First-principles data

Crystal, Space group, Theory, Unit cell volume (Z = 1) [Å³]
CuBiSe2, No. 156, GGA-PBE, 113.0